YSb3Te6 (R3m)
functional: derived from G0W0 from HSE06
Eg(G0W0) − Eg(HSE06): 0.10 eV